Computed values

## CoNiSi2 (P4mm), constrained to the PtNiSi2 lattice
r²SCAN results
free-carrier plasma energy in the c direction: 4.236 eV
bulk resistivity × MFP, directional mean: 19.16 10⁻¹⁶ Ω m²
ρλ perpendicular to the c-axis: 23.86 10⁻¹⁶ Ω m²
c-axis resistivity–mean free path product: 13.74 10⁻¹⁶ Ω m²